Calculated properties

| compound | symmetry | system | method | depth of the defect's deepest level from the nearer band edge [eV] |
|---|---|---|---|---|
| rhombohedral ordered ZnGa0.75Al1.25O4 | R32, #155 | Au interstitial defect | r2SCAN, against HSE06's band edges | 1.17 |
| cubic zirconium tungstate | P2_13, #198 | Ca interstitial defect | r2SCAN, against HSE06's band edges | 1.01 |